{"formula": "Mg2InSbN4", "sg": "Pmn21", "case": "at 600 K", "xc": "r²SCAN", "lattice thermal conductivity κ_L in the a direction [W/(m K)]": 26, "κ_lat (b axis) [W/(m K)]": 16, "lattice part of the thermal conductivity along c [W/(m K)]": 20}